First-principles data

Y7RhBr12 [R-3] by r2SCAN+rVV10 → volume of the conventional unit cell (hexagonal axes) 1846 Å³, number of formula units Z 3
TiV2Mo3B4 [Amm2, orthorhombic] by r2SCAN → volume of the conventional unit cell 215.6 Å³, number of atoms in the cell 20, volume per atom 10.78 Å³